Calculated properties

Mn2Ni9As [P4/mmm] was studied in r2SCAN meta-GGA, where its energy above hull equals 14 meV/atom, its cohesive energy equals 4.45 eV/atom, its states at Fermi level equals 0.54 per eV per atom, its unenhanced Sommerfeld coefficient equals 15.4 mJ/(mol K²) and its density equals 8.81 g/cm³.
ordered FeGe0.5Si0.5 [P4/mmm, No. 123] was studied in r2SCAN meta-GGA, where its energy above hull equals 231 meV/atom, its cohesive energy equals 4.42 eV/atom, its states at Fermi level equals 0.11 per eV per atom, its unenhanced Sommerfeld coefficient equals 0.50 mJ/(mol K²) and its density equals 8.08 g/cm³.
Within r2SCAN meta-GGA, Hf2 N3 Y1 [P-3m1, No. 164] is found to have an energy above hull of 16 meV/atom, a cohesive energy of 7.14 eV/atom, a states at Fermi level of 0.25 per eV per atom, an unenhanced Sommerfeld coefficient of 3.48 mJ/(mol K²), a density of 10.87 g/cm³ and a formation energy with spin-orbit coupling of -1.938 eV/atom.
Ce1 Cl6 Cu1 Rb1 [P-1, No. 2] was studied in r2SCAN+rVV10, where its energy above hull equals 83 meV/atom, its cohesive energy equals 3.86 eV/atom, its states at Fermi level equals 1.11 per eV per atom, its unenhanced Sommerfeld coefficient equals 23.67 mJ/(mol K²) and its density equals 2.99 g/cm³.
Al1 Ca2 Si2 [P4/mbm, No. 127] was studied in r2SCAN meta-GGA, where its energy above hull equals 55 meV/atom, its cohesive energy equals 3.87 eV/atom, its states at Fermi level equals 0.42 per eV per atom, its unenhanced Sommerfeld coefficient equals 4.90 mJ/(mol K²) and its density equals 2.52 g/cm³.
Within r2SCAN meta-GGA, B1 Fe1 La1 N1 [P4/nmm, No. 129] is found to have an energy above hull of 83 meV/atom, a cohesive energy of 5.77 eV/atom, a states at Fermi level of 0.29 per eV per atom, an unenhanced Sommerfeld coefficient of 2.72 mJ/(mol K²) and a density of 6.82 g/cm³.
Within r2SCAN+rVV10, inverse perovskite Pr3InN is found to have an energy above hull of 0.0 meV/atom, a states at Fermi level of 0.35 per eV per atom, an unenhanced Sommerfeld coefficient of 4.15 mJ/(mol K²) and a density of 7.07 g/cm³.
Within r2SCAN meta-GGA, Co2 Fe1 Zn1 [P4/mmm, No. 123] is found to have an energy above hull of 57 meV/atom, a cohesive energy of 3.98 eV/atom, a states at Fermi level of 0.44 per eV per atom, an unenhanced Sommerfeld coefficient of 4.16 mJ/(mol K²) and a density of 8.58 g/cm³.